Calculated properties

Compound; Symmetry; System; Theory; Volume [Å³ per atom]
Ca₃Al₂Te₆; R3; -; PET-OMAD-S (machine-learned potential); 36.7
Na2UNpO6; P21/c; -; r²SCAN+U; 14.1
CoTa₂Se₆; C2/m; -; r²SCAN+rVV10; 21.7
Pr₃Ni₄As₄; Immm; -; r2SCAN; 18.4
Sc₄CuAl; Cm; -; r2SCAN; 21.1
La₆Ge₂NS; P2₁/c; -; r²SCAN+rVV10; 27.7
Na₂Cr₂USe₆; C2/m; -; r2SCAN; 24.2
Ru₂RhPt; P2/m; -; LDA; 13.6
MgPt₆Sn; P4/mmm; -; PBEsol; 15.5
PbSn₄SeTe₄; I4mm; +2% equibiaxial strain in (100); HSE06; 33.0
Hf2TaC3; P-3m1; -; r2SCAN; 12.0
W2Ta3; C2/m; -; PBEsol; 16.7